Sb-substituted Ni5Al3 (4 of 9 Al sites) was studied in r²SCAN (remark: it fails the test of stability), where its volume change relative to the constituent elements equals -17.0 %, its heat of formation equals -0.290 eV/atom and its energy relative to competing phases equals 0.12 eV/atom.
Within r²SCAN, intermetallic Nb12VAl3 [Pmmm, no. 47] is found to have a formation energy relative to the convex hull of 22 meV/atom, an atomisation energy per atom of 5.97 eV/atom, an electronic density of states at the Fermi level N(E_F) of 1.05 per eV per atom, a γ_bare of 39.5 mJ/(mol K²) and a mass per unit volume of 7.45 g/cm³.
intermetallic RuNi5 [Cmmm, no. 65] was studied in PBEsol+DMFT, where its Sommerfeld coefficient γ equals 32.916 mJ/(mol K²).
Within PBEsol+DMFT, intermetallic IrRhNi2(100) [I-4m2, no. 119] (d_slab = 7.2 Å) is found to have a Sommerfeld coefficient γ of 26.624 mJ/(mol K²).
iridium gold boride (Ir4Au2B3) [Amm2, no. 38] was studied in r²SCAN, where its formation energy relative to the convex hull equals 46 meV/atom, its atomisation energy per atom equals 6.15 eV/atom, its electronic density of states at the Fermi level N(E_F) equals 0.31 per eV per atom, its γ_bare equals 6.48 mJ/(mol K²), its mass per unit volume equals 17.52 g/cm³ and its spin-orbit-corrected formation energy per atom equals -0.140 eV/atom.
intermetallic Tm6Zn23 [Fm-3m, no. 225] was studied in r²SCAN, where its C_V,m at 50 K equals 273 J/(mol K), its C_V,m at 100 K equals 534 J/(mol K), its C_V,m at 200 K equals 667 J/(mol K), its C_V,m at 298 K equals 696 J/(mol K), its C_V,m at 600 K equals 716 J/(mol K) and its C_V,m at 1000 K equals 722 J/(mol K).
Within PBEsol+DMFT, intermetallic MgNbCo2 [P4/mmm, no. 123] is found to have a Sommerfeld coefficient γ of 15.684 mJ/(mol K²).
intermetallic Zr3Pd12Ag [P4/mmm, no. 123] was studied in r²SCAN, where its formation energy relative to the convex hull equals 0.0 meV/atom, its atomisation energy per atom equals 4.99 eV/atom, its electronic density of states at the Fermi level N(E_F) equals 0.28 per eV per atom, its γ_bare equals 10.4 mJ/(mol K²) and its mass per unit volume equals 10.83 g/cm³.
Within r²SCAN, Y2MnRu3 [P63/mmc] is found to have a formation energy relative to the convex hull of 0.0 meV/atom, an atomisation energy per atom of 5.37 eV/atom, an electronic density of states at the Fermi level N(E_F) of 0.77 per eV per atom, a γ_bare of 10.92 mJ/(mol K²) and a mass per unit volume of 8.31 g/cm³.
Hf2AsTe2 [R-3m, no. 166] was studied in r²SCAN+rVV10, quasi-harmonic to first order, at constant pressure, with the electrons' part, if any, where its r2SCAN-calculated heat capacity Cp at 300 K equals 122.0 J/(mol K).
intermetallic Sr5Zn2Ga [I4/mcm, no. 140] was studied in r²SCAN, where its formation energy relative to the convex hull equals 6 meV/atom, its atomisation energy per atom equals 2.07 eV/atom, its electronic density of states at the Fermi level N(E_F) equals 0.55 per eV per atom, its γ_bare equals 10.32 mJ/(mol K²) and its mass per unit volume equals 3.73 g/cm³.
intermetallic Sr2Ca2Pd3 [C2/m, no. 12] was studied in r²SCAN, where its formation energy relative to the convex hull equals 64 meV/atom, its atomisation energy per atom equals 3.41 eV/atom, its electronic density of states at the Fermi level N(E_F) equals 0.38 per eV per atom, its γ_bare equals 6.30 mJ/(mol K²) and its mass per unit volume equals 5.05 g/cm³.
Within PBEsol+DMFT, Ti2Cu3Ga [P2/m] is found to have a Sommerfeld coefficient γ of 26.502 mJ/(mol K²).
intermetallic Mg3NiSc4 [Im-3m, no. 229] was studied in PBEsol+DMFT, where its Sommerfeld coefficient γ equals 21.776 mJ/(mol K²).
ordered Ba2.5Sr1.5Au [Ibam, no. 72] was studied in r²SCAN, where its formation energy relative to the convex hull equals 18 meV/atom, its atomisation energy per atom equals 2.58 eV/atom, its electronic density of states at the Fermi level N(E_F) equals 0.79 per eV per atom, its γ_bare equals 9.30 mJ/(mol K²), its mass per unit volume equals 4.19 g/cm³ and its spin-orbit-corrected formation energy per atom equals -0.343 eV/atom.
Within r²SCAN, PrSc3(BO3)4 [C2/c] is found to have a vibrational entropy at 50 K of 18 J/(mol K), a vibrational entropy at 100 K of 70 J/(mol K), a vibrational entropy at 200 K of 194 J/(mol K), a vibrational entropy at 298 K of 306 J/(mol K), a vibrational entropy at 600 K of 568 J/(mol K) and a vibrational entropy at 1000 K of 796 J/(mol K).
indium gallium germanide (InGa2Ge2) [I4/mmm, no. 139] was studied in r²SCAN, where its formation energy relative to the convex hull equals 141 meV/atom, its atomisation energy per atom equals 3.03 eV/atom, its electronic density of states at the Fermi level N(E_F) equals 0.31 per eV per atom, its γ_bare equals 3.70 mJ/(mol K²) and its mass per unit volume equals 6.21 g/cm³.
Within r²SCAN, barium bismuth oxide (Ba3BiO6) [R-3, no. 148] is found to have a formation energy relative to the convex hull of 82 meV/atom, an atomisation energy per atom of 4.66 eV/atom, an electronic density of states at the Fermi level N(E_F) of 0.64 per eV per atom, a γ_bare of 15.1 mJ/(mol K²), a mass per unit volume of 6.44 g/cm³ and a spin-orbit-corrected formation energy per atom of -2.076 eV/atom.
Within r²SCAN, intermetallic La3Pt6Zn2 [Im-3m, no. 229] is found to have a formation energy relative to the convex hull of 69 meV/atom, an atomisation energy per atom of 5.44 eV/atom, an electronic density of states at the Fermi level N(E_F) of 0.49 per eV per atom, a γ_bare of 12.6 mJ/(mol K²), a mass per unit volume of 12.54 g/cm³ and a spin-orbit-corrected formation energy per atom of -0.974 eV/atom.
hafnium tantalum telluride (HfTa2Te6) [C2/m, no. 12] was studied in r²SCAN+rVV10, harmonic, where its r2SCAN ratio of the top to the bottom of the first phonon gap (1 if gapless) equals 1.11, its vibrational zero-point energy at the r²SCAN level equals 21.0 meV/atom and its vibrational contribution to the entropy at 298 K using the r²SCAN functional equals 393.3 J/(mol K).
intermetallic Mn3Pt [P63/mmc, no. 194] was studied in PBEsol+DMFT, where its Sommerfeld coefficient γ equals 7.092 mJ/(mol K²).
sodium chromium selenide (Na2CrSe3) [C2/m, no. 12] was studied in r²SCAN, where its formation energy relative to the convex hull equals 100 meV/atom, its atomisation energy per atom equals 3.17 eV/atom, its electronic density of states at the Fermi level N(E_F) equals 0.32 per eV per atom, its γ_bare equals 4.56 mJ/(mol K²) and its mass per unit volume equals 4.24 g/cm³.
bismuth niobium selenide (BiNbSe) [C2/m, no. 12] was studied in r²SCAN, where its formation energy relative to the convex hull equals 81 meV/atom, its atomisation energy per atom equals 4.28 eV/atom, its electronic density of states at the Fermi level N(E_F) equals 0.35 per eV per atom, its γ_bare equals 2.46 mJ/(mol K²), its mass per unit volume equals 8.76 g/cm³ and its spin-orbit-corrected formation energy per atom equals -0.525 eV/atom.
Within r²SCAN, Ca3ScZn4 [P4/mmm] is found to have a formation energy relative to the convex hull of 26 meV/atom, an atomisation energy per atom of 2.28 eV/atom, an electronic density of states at the Fermi level N(E_F) of 0.60 per eV per atom, a γ_bare of 11.28 mJ/(mol K²) and a mass per unit volume of 3.91 g/cm³.